Formula & Symmetry & Functional & Remark & Total spin moment per formula unit [μB] \\
\hline
P-phase sodium niobium oxide & - & r²SCAN & - & 0.00 \\
MnPt₇ & I4/mmm, No. 139 & PBEsol & - & 0.00 \\
AlAsS₄ & P4̄2c, No. 112 & r²SCAN & - & 0.00 \\
Gd₃Si₇ & Cmmm, No. 65 & HSEsol & another spin order may be lower & 21.09 \\
Ta₇Cr & R3̄m, No. 166 & r²SCAN & - & 0.00 \\
Ba8In8O19 & Cm & HSE06 & - & 0.00 \\
AgAuSe3 & C2/c & r2SCAN+rVV10 & - & 0.00 \\
ScNiSn & Pnma, No. 62 & PBE & - & 0.00 \\
Ti2MnRu3 & P4/mmm & r²SCAN & another spin order may be lower & 3.58 \\
V₃P & Pm3̄n, No. 223 & PBE & - & 0.00 \\
Cr₄SiN₃ & P6₃/mmc, No. 194 & HSE06 & not the ground state & 11.13 \\
NaCa₂LaF₈ & I4/mmm, No. 139 & r²SCAN & - & 0.00 \\